HSE06 gives NiVSe3 (Ama2) a computed bandgap of 0.0 eV.
r²SCAN+rVV10 gives K3Nd2YSe6 (C2/m) (remark: 4f levels left out) an energy above the hull (EAH) of 3 meV/atom and a mass density of 4.49 g/cc.
r²SCAN+U gives Li4Ni3Sn3Nb2O16 (Cm) a largest magnetic moment from the spin density integrated over an atomic sphere of 1.67 μB.
r2SCAN gives Ce2Co15Al2 (R-3m) a ħω_p of 2.91 eV, an rms Fermi velocity ⟨v_F²⟩^(1/2) of 2.41 ×10⁵ m/s, a ρ·λ of 18.9 ×10⁻¹⁶ Ω m², a minimum plasma frequency of 2.79 eV, a maximum plasma frequency of 3.15 eV and a resistivity × MFP along the best axis of 18.4 ×10⁻¹⁶ Ω m².
r²SCAN+rVV10 predicts that Rb2ReBr5F (I4mm) has a VB1–VB2 splitting in the spin channel of the VBM of 0.12 eV.
r2SCAN gives Er3GaS6 (Cmc21) a C44 of 26.8 GPa, a C55 of 29.2 GPa and a C66 of 25.9 GPa.
r²SCAN+rVV10 gives CeAgBr6 (P-1) a computed bandgap of 0.3 eV.
r2SCAN predicts that Pd4Ge (P-1) has a V_zz(Ge) of 5.43 ×10²¹ V/m², an EFG asymmetry parameter η at the Ge site of 0.39, a Ge quadrupolar coupling constant C_Q (absolute value) of 25.7 MHz and a maximum germanium nuclear quadrupole resonance (NQR) frequency of 4.23 MHz.
r2SCAN gives silver hexafluoroantimonate (P42/mcm) an average partial charge on silver by Bader partitioning of 0.90 e, an average partial charge on antimony by Bader partitioning of 3.40 e and an average partial charge on fluorine by Bader partitioning of -0.72 e.
r²SCAN+rVV10 gives Y3InO (Ama2) an Y 4d orbital occupancy per atom of 1.7, a mean energy of the filled yttrium 4d states measured from the Fermi level of -2.04 eV, an In 5s orbital occupancy per atom of 1.2, a mean energy of the filled indium 5s states measured from the Fermi level of -5.51 eV, an In 5p orbital occupancy per atom of 2.7 and a mean energy of the filled indium 5p states measured from the Fermi level of -1.53 eV.
r²SCAN + SOC predicts that holes in AgBiSeS (P63mc) (remark: The undoped crystal's own electrons and holes change the coefficient by 10 μV/K or more up to 10¹⁹ per cm³ at 600 K and up to 10²⁰ at 900 K, and the second set's often at heavier doping and lower temperature too. Those values, of which some even have their sign reversed, hang on the gap, and on giving electrons and holes the same relaxation time. r2SCAN usually makes a gap too narrow. HSE06 gives these bands a gap of 0.85 eV) has a thermopower at 600 K for a doping level of 1e+18 cm⁻³ of 238 μV K⁻¹, a thermopower at 600 K for a doping level of 1e+19 cm⁻³ of 575 μV K⁻¹, a thermopower at 600 K for a doping level of 1e+20 cm⁻³ of 388 μV K⁻¹ and a thermopower at 600 K for a doping level of 1e+21 cm⁻³ of 196 μV K⁻¹.
r2SCAN predicts that Hg5BeSe5Te (Pmm2) has a formation enthalpy of -0.3 eV/atom.